DFT-r2SCAN predicts that intermetallic Tc6PdPt in P-6m2, no. 187 has an energy above hull (E$_{hull}$) of 0.0 meV/atom, a cohesive energy of 6.12 eV/atom, a N(E$_F$) of 0.37 per eV per atom, a band-structure Sommerfeld coefficient γ$_{band}$ of 6.96 mJ/(mol K²), a calculated density of 12.89 g/cm³ and a DFT+SOC formation energy of -0.198 eV/atom. r²SCAN+rVV10 gives PdAu3I8 (palladium gold iodide) in C2/m, no. 12 an energy above hull (E$_{hull}$) of 30 meV/atom, a cohesive energy of 2.36 eV/atom, a N(E$_F$) of 0.49 per eV per atom, a band-structure Sommerfeld coefficient γ$_{band}$ of 13.8 mJ/(mol K²), a calculated density of 6.88 g/cm³ and a DFT+SOC formation energy of -0.053 eV/atom. r²SCAN+rVV10 predicts that MgSb2S4 in C2/m has a vibrational entropy at 50 K of 26.6 J/(mol K), a vibrational entropy at 100 K of 74.9 J/(mol K), a vibrational entropy at 200 K of 160.3 J/(mol K), a vibrational entropy at 298 K of 221.9 J/(mol K), a vibrational entropy at 600 K of 338.1 J/(mol K) and a vibrational entropy at 1000 K of 426.3 J/(mol K). DFT-r2SCAN predicts that Zr2CoNi3Si4 in P-4m2 has an energy above hull (E$_{hull}$) of 6 meV/atom, a cohesive energy of 5.69 eV/atom, a N(E$_F$) of 0.30 per eV per atom, a band-structure Sommerfeld coefficient γ$_{band}$ of 7.0 mJ/(mol K²) and a calculated density of 6.52 g/cm³.